Ga–O glass (40 at.% Ga and 60 at.% O), W-on-Ga substitution, averaged over sites by DFT-HSE06 (remark: this method missed its lab check; a learned potential made the glass; often inside a band) -> vertical charge transition level above the VBM, charge +3 to +2 3.80 eV, energy separation from the vertical +3 → +2 level up to the conduction band edge -0.04 eV
Al–Si–O glass (25 at.% Al, 12.5 at.% Si and 62.5 at.% O), C interstitial, averaged over sites by DFT-HSE06 (remark: this method missed its lab check; a learned potential made the glass; HSE06 spreads holes too much in silica) -> vertical charge transition level above the VBM, charge +2 to +1 5.14 eV, energy separation from the vertical +2 → +1 level up to the conduction band edge 0.59 eV, vertical charge transition level above the VBM, charge +1 to +2 0.39 eV, energy separation from the vertical +1 → +2 level up to the conduction band edge 5.35 eV, vertical charge transition level above the VBM, charge +1 to 0 5.00 eV, energy separation from the vertical +1 → 0 level up to the conduction band edge 0.74 eV
Ge–O glass (33.3 at.% Ge and 66.7 at.% O), S-on-O substitution, averaged over sites by DFT-HSE06 (remark: this method missed its lab check; a learned potential made the glass; only 1 of 6 sites gave a value) -> vertical charge transition level above the VBM, charge +1 to +2 -0.89 eV, energy separation from the vertical +1 → +2 level up to the conduction band edge 6.20 eV
La–Al–O glass (20 at.% La, 20 at.% Al and 60 at.% O), O vacancy defect, averaged over sites by DFT-HSE06 (remark: this method missed its lab check; a learned potential made the glass; often inside a band) -> vertical charge transition level above the VBM, charge -1 to -2 5.84 eV, energy separation from the vertical -1 → -2 level up to the conduction band edge -0.61 eV
Si–O glass (33.3 at.% Si and 66.7 at.% O), W-on-Si substitution, averaged over sites by DFT-HSE06 (remark: this method missed its lab check; a learned potential made the glass; HSE06 spreads holes too much in silica; often inside a band) -> vertical charge transition level above the VBM, charge 0 to -1 7.86 eV, energy separation from the vertical 0 → -1 level up to the conduction band edge -0.36 eV
Al–Hf–O glass (25 at.% Al, 12.5 at.% Hf and 62.5 at.% O), Ti-on-Hf substitution, averaged over sites by DFT-HSE06 (remark: this method missed its lab check; a learned potential made the glass) -> vertical charge transition level above the VBM, charge 0 to -1 5.17 eV, energy separation from the vertical 0 → -1 level up to the conduction band edge 0.56 eV, vertical charge transition level above the VBM, charge -1 to 0 2.51 eV, energy separation from the vertical -1 → 0 level up to the conduction band edge 3.22 eV, vertical charge transition level above the VBM, charge -2 to -1 4.08 eV, energy separation from the vertical -2 → -1 level up to the conduction band edge 1.69 eV